| Crystal | Symmetry | Functional | Result |
|---|---|---|---|
| zirconium tungsten antimonide Zr10WSb5 | I422 | r2SCAN | elastic shear modulus 57.7 GPa; Young's modulus 149 GPa; negative ratio of transverse to axial strain 0.29; volumetric mass density 8.02 g/cm³; bulk modulus B 118 GPa; universal elastic anisotropy index 0.46 |
| Ca2N2OSn | P-3m1 | r2SCAN+rVV10 | elastic shear modulus 98 GPa; Young's modulus 241 GPa |
| Ta2NiS4 | P-3m1 | r2SCAN+rVV10 | elastic shear modulus 45.0 GPa; Young's modulus 113 GPa; negative ratio of transverse to axial strain 0.25; volumetric mass density 7.88 g/cm³; bulk modulus B 62.4 GPa; universal elastic anisotropy index 2.9 |
| CaY3Zn4 intermetallic | P4/mmm | r2SCAN | elastic shear modulus 38.1 GPa; Young's modulus 93.6 GPa; negative ratio of transverse to axial strain 0.23; volumetric mass density 5.14 g/cm³; bulk modulus B 57.8 GPa; universal elastic anisotropy index 0.44 |
| Sm3GaC | Pm-3m | r2SCAN | elastic shear modulus 56.2 GPa; Young's modulus 134 GPa; negative ratio of transverse to axial strain 0.20; volumetric mass density 7.15 g/cm³; bulk modulus B 73.5 GPa; universal elastic anisotropy index 0.05 |
| AlMo3Si2(NH)2(OH)N6 | Cm | r2SCAN+D4 | elastic shear modulus 80 GPa; Young's modulus 207 GPa |
| calcium silver fluoride CaAg2F4 | Cmmm | r2SCAN | elastic shear modulus 11.1 GPa; Young's modulus 30.5 GPa; negative ratio of transverse to axial strain 0.37; volumetric mass density 4.60 g/cm³; bulk modulus B 34.1 GPa; universal elastic anisotropy index 1.6 |
| Cd2O4Si | Pnma | r2SCAN | elastic shear modulus 20 GPa; Young's modulus 54 GPa |